First-principles data

O4SbSn (Cmmm, orthorhombic) by r2SCAN meta-GGA => Sn 5s electron count per atom (filled states) 0.7, VBM-referenced center of mass of the occupied Sn 5s partial DOS -8.99 eV, Sn 5p electron count per atom (filled states) 0.9, VBM-referenced center of mass of the occupied Sn 5p partial DOS -6.42 eV, Sb 5s electron count per atom (filled states) 1.2, VBM-referenced center of mass of the occupied Sb 5s partial DOS -8.15 eV
Co2MgSc2 (P4/m, tetragonal) by r2SCAN meta-GGA => Sc 3d electron count per atom (filled states) 2.0, mean energy of the filled scandium 3d states measured from the Fermi level -1.68 eV, Co 3d electron count per atom (filled states) 7.9, mean energy of the filled cobalt 3d states measured from the Fermi level -1.87 eV
K2MnO8Sn3 (R3m, rhombohedral) by r²SCAN+U => K 3p electron count per atom (filled states) 6.0, VBM-referenced center of mass of the occupied K 3p partial DOS -13.32 eV, Mn 3d electron count per atom (filled states) 5.2, VBM-referenced center of mass of the occupied Mn 3d partial DOS -2.37 eV, Sn 5s electron count per atom (filled states) 0.7, VBM-referenced center of mass of the occupied Sn 5s partial DOS -7.45 eV
RuTa4S8 (P63/mmc) by r2SCAN meta-GGA => Ru 4d electron count per atom (filled states) 7.0, mean energy of the filled ruthenium 4d states measured from the Fermi level -2.69 eV, Ta 5d electron count per atom (filled states) 4.0, S 3p electron count per atom (filled states) 4.4, mean energy of the filled sulfur 3p states measured from the Fermi level -4.23 eV
C7H7N3O2 (Pc, monoclinic) by r²SCAN+rVV10 => C 2p electron count per atom (filled states) 2.8, VBM-referenced center of mass of the occupied C 2p partial DOS -5.18 eV, H 1s electron count per atom (filled states) 0.6, VBM-referenced center of mass of the occupied H 1s partial DOS -6.61 eV, O 2p electron count per atom (filled states) 4.4, VBM-referenced center of mass of the occupied O 2p partial DOS -4.13 eV
CrFe3Pd6 (P21/m) by r2SCAN meta-GGA => Cr 3d electron count per atom (filled states) 4.9, mean energy of the filled chromium 3d states measured from the Fermi level -1.78 eV, Fe 3d electron count per atom (filled states) 6.4, mean energy of the filled iron 3d states measured from the Fermi level -3.61 eV, Pd 4d electron count per atom (filled states) 9.4, mean energy of the filled palladium 4d states measured from the Fermi level -3.20 eV
Cu3Ga3Pd (P63/m, hexagonal) by r2SCAN meta-GGA => Pd 4d electron count per atom (filled states) 9.3, mean energy of the filled palladium 4d states measured from the Fermi level -3.85 eV, Cu 3d electron count per atom (filled states) 9.7, mean energy of the filled copper 3d states measured from the Fermi level -3.38 eV, Ga 4s electron count per atom (filled states) 1.1, mean energy of the filled gallium 4s states measured from the Fermi level -7.00 eV
SnCl4·8H2O (C2/c, monoclinic) by r²SCAN+rVV10 => Sn 5s electron count per atom (filled states) 0.9, VBM-referenced center of mass of the occupied Sn 5s partial DOS -7.61 eV, Sn 5p electron count per atom (filled states) 1.1, VBM-referenced center of mass of the occupied Sn 5p partial DOS -3.27 eV, O 2p electron count per atom (filled states) 5.0, VBM-referenced center of mass of the occupied O 2p partial DOS -3.48 eV
AgAlMgZn (F-43m, cubic) by r2SCAN meta-GGA => Ag 4d electron count per atom (filled states) 9.8, mean energy of the filled silver 4d states measured from the Fermi level -6.07 eV, Zn 3d electron count per atom (filled states) 10, mean energy of the filled zinc 3d states measured from the Fermi level -8.14 eV, Al 3p electron count per atom (filled states) 3.4, mean energy of the filled aluminum 3p states measured from the Fermi level -3.64 eV
H4HgO6Te (Pna21, orthorhombic) by r²SCAN+rVV10 => Te 5p electron count per atom (filled states) 1.3, VBM-referenced center of mass of the occupied Te 5p partial DOS -5.76 eV, O 2p electron count per atom (filled states) 5.0, VBM-referenced center of mass of the occupied O 2p partial DOS -2.74 eV
Sr3LaNi2O8 (Amm2) by r²SCAN+U => O 2p electron count per atom (filled states) 5.1, mean energy of the filled oxygen 2p states measured from the Fermi level -2.13 eV
InLa2Pd4Sb3 (P-4m2, tetragonal) by r2SCAN meta-GGA => Sb 5p electron count per atom (filled states) 3.5, mean energy of the filled antimony 5p states measured from the Fermi level -3.47 eV
C5H13NO7 (P21, monoclinic) by r²SCAN+rVV10 => N 2p electron count per atom (filled states) 4.1, VBM-referenced center of mass of the occupied N 2p partial DOS -7.00 eV
Ca2MgO6Tc (P21/c, monoclinic) by r2SCAN meta-GGA => Tc 4d electron count per atom (filled states) 4.4, mean energy of the filled technetium 4d states measured from the Fermi level -5.68 eV, O 2p electron count per atom (filled states) 5.1, mean energy of the filled oxygen 2p states measured from the Fermi level -3.65 eV
HfIn2 (Pnma, orthorhombic) by r2SCAN meta-GGA => Hf 5d electron count per atom (filled states) 3.2, mean energy of the filled hafnium 5d states measured from the Fermi level -1.86 eV, In 5s electron count per atom (filled states) 1.0, mean energy of the filled indium 5s states measured from the Fermi level -5.93 eV, In 5p electron count per atom (filled states) 2.1, mean energy of the filled indium 5p states measured from the Fermi level -3.41 eV
MgRuCuGa (Pmmm) by r2SCAN meta-GGA => Ga 4p electron count per atom (filled states) 2.6, mean energy of the filled gallium 4p states measured from the Fermi level -3.90 eV